| formula | symmetry | method | real dielectric function ε1(633 nm) | imaginary part of the dielectric function at 633 nm |
|---|---|---|---|---|
| orthorhombic Ta2NbWB4 | Amm2 | r2SCAN meta-GGA | -1.3 | 22 |